First-principles data

[r2SCAN+rVV10] In-Ga-Bi compound In6GaBi2 [Amm2]: nearest neighbours (In–Ga) = 2.93 Å, nearest neighbours (In–Bi) = 3.06 Å
[r²SCAN] Er-Ni-Sn compound ErNiSn [Pnma]: nearest neighbours (Ni–Sn) = 2.57 Å, nearest neighbours (Er–Ni) = 2.96 Å
[r2SCAN+rVV10] Rb6H5I [C2/m]: nearest neighbours (Rb–H) = 2.81 Å, nearest neighbours (Rb–I) = 3.45 Å
[r²SCAN] La3Ag2Si4 [C2/m]: nearest neighbours (Si–Si) = 2.39 Å, nearest neighbours (Ag–Si) = 2.51 Å, nearest neighbours (La–Si) = 3.18 Å
[r2SCAN+rVV10] Ba3SrBi2S [Immm]: nearest neighbours (Sr–S) = 2.78 Å, nearest neighbours (Ba–S) = 2.88 Å, nearest neighbours (Ba–Bi) = 3.52 Å
[r²SCAN] LaPd5As2 [Immm]: nearest neighbours (Pd–As) = 2.40 Å, nearest neighbours (La–As) = 3.19 Å
[r2SCAN+U] sodium lithium titanium oxide Na5Li4Ti5O14 [P1]: nearest neighbours (Ti–O) = 1.88 Å, nearest neighbours (Li–O) = 2.04 Å, nearest neighbours (Na–O) = 2.23 Å
[r2SCAN+rVV10] bismuth titanium sulfide BiTiS3 [Pnma]: nearest neighbours (Ti–S) = 2.38 Å, nearest neighbours (Bi–S) = 2.62 Å